Computed values

BaCa2MgO [P4/mmm, No. 123], cell parameters taken from BaSr2MgO by DFT-LDA → minimum optical phonon frequency ω_min at the Γ point (imaginary modes negative) -131.0 cm-1
Sc3HfAl2C2 [P3m1, No. 156] by HSE06 hybrid DFT → electronic density of states near the Fermi level (within about 0.2 eV) 0.362 states/eV per atom
ZrMo2Se8 [C2/m, No. 12] by PBEsol+DMFT → largest screened d-shell local moment in the paramagnetic phase 0.133 μ_B, max. instantaneous d moment 1.770 μ_B, quasiparticle mass renormalisation 1.067
Na2MoF6 [P-31m, No. 162] by DFT-LDA → electronic density of states near the Fermi level (within about 0.2 eV) 0.882 states/eV per atom, spin polarisation in the vicinity of the Fermi level 100 %, highest spin magnetic moment among all atomic sites 1.610 μ_B
YMgAlSe4 [Imma, No. 74], substitutional Zr impurity at the Y site (Zr_Y), at the defect's most favorable μ limit by r²SCAN+rVV10 with HSE06 band edges → energy of formation for net charge +1 with the electron chemical potential at the VBM -1.34 eV, energy of formation for net charge 0 with the electron chemical potential at the VBM 0.03 eV, energy of formation for net charge -1 with the electron chemical potential at the VBM 2.12 eV
Mn3Au5 [P4/mmm] by r2SCAN meta-GGA (remark: metallic, and in good metals electrons carry most of the heat) → Pugh's ratio B/G 3.80, compressional wave velocity 3.49 km s⁻¹, transverse acoustic velocity 1.54 km s⁻¹, Debye velocity 1.74 km s⁻¹, Debye temperature θ_D 203 K, minimum lattice contribution to the thermal conductivity 0.56 W/m-K
HfNb2N [P4/nmm, No. 129] by MS1 → cell volume per atom 14.9 Å^3/atom
GaAlNAs [P3m1, No. 156] by SevenNet-l3i5 (machine-learned potential) → minimum optical phonon frequency ω_min at the Γ point (imaginary modes negative) 38.70 cm-1
Sr3LaBiCu2HgO10 [P1] by r²SCAN+U → density of electronic states at ε_F 0.10 per eV per atom
Sn2Sb2Te5 [P-3m1, No. 164], electron transport by r²SCAN with spin–orbit coupling (remark: The undoped crystal's own electrons and holes change the coefficient by 10 μV/K or more up to 10²⁰ per cm³ at 300 K, up to 10²⁰ at 600 K and up to 10²¹ at 900 K, and the second set's often at heavier doping and lower temperature too. Those values, of which some even have their sign reversed, hang on the overlap, and on giving electrons and holes the same relaxation time. r2SCAN can close a real gap) → S at carrier concentration 1e+18 cm⁻³ and T = 900 K 55 uV/K, S at carrier concentration 1e+19 cm⁻³ and T = 900 K 52 uV/K, S at carrier concentration 1e+20 cm⁻³ and T = 900 K 13 uV/K, S at carrier concentration 1e+21 cm⁻³ and T = 900 K -85 uV/K
Ti3VC2N2 [Cmmm] by DFT (PBEsol) → K_0 299 GPa
Cr2NiRh6 [C2/m, No. 12] by r2SCAN meta-GGA → Cr 3d orbital occupancy per atom 4.9, chromium 3d band centre (filled states only, Fermi level at zero) -2.36 eV, Ni 3d orbital occupancy per atom 8.7, nickel 3d band centre (filled states only, Fermi level at zero) -2.14 eV, Rh 4d orbital occupancy per atom 8.2, rhodium 4d band centre (filled states only, Fermi level at zero) -3.03 eV